Computed values

| crystal | space group | case | method | calculated bandgap energy [eV] |
|---|---|---|---|---|
| ZnSnBi2 | Pmmn | -1% uniaxial strain along [001] | DFT-HSE06 | 0.00 |
| Mn3O5F | P-1 | - | DFT-HSE06 | 0.00 |